Computed values

crystal  symmetry  method  result
CuIrMg$_2$  Fm$\bar{3}$m  r2SCAN meta-GGA  Drude plasma frequency 6.33 eV; v$_F$,rms 8.20 ×10⁵ m/s; ρ·λ 10.7 ×10⁻¹⁶ Ω m²
Ir$_3$FeZr$_2$Si$_4$  P$\bar{4}$m2  r2SCAN meta-GGA  Drude plasma frequency 2.72 eV; v$_F$,rms 3.28 ×10⁵ m/s; ρ·λ 23.9 ×10⁻¹⁶ Ω m²; minimum plasma frequency 1.83 eV; largest principal plasma frequency 3.07 eV; ρλ product along the best axis 19.2 ×10⁻¹⁶ Ω m²
Ir$_2$MnTa  I4/mmm  r2SCAN meta-GGA  Drude plasma frequency 2.33 eV; v$_F$,rms 3.54 ×10⁵ m/s; ρ·λ 36.4 ×10⁻¹⁶ Ω m²; minimum plasma frequency 1.93 eV; largest principal plasma frequency 2.96 eV; ρλ product along the best axis 22.4 ×10⁻¹⁶ Ω m²
Zr$_2$ZnSe$_4$  Fd$\bar{3}$m  r2SCAN meta-GGA  Drude plasma frequency 2.77 eV; v$_F$,rms 3.32 ×10⁵ m/s; ρ·λ 23.3 ×10⁻¹⁶ Ω m²